DFT-PBEsol gives MgCd2S2Se in No. 1 (remark: doubtful: it relaxed to a cell whose proportions differ from the given one's by over 8%) a minimum optical phonon frequency ω_min at the Γ point (imaginary modes negative) of 50.24 cm^-1.
DFT-r2SCAN gives Rb2PdF3Cl in Amm2 (+4.5% shear strain between [001] and [010]) a minimum optical phonon frequency ω_min at the Γ point (imaginary modes negative) of 67.07 cm^-1.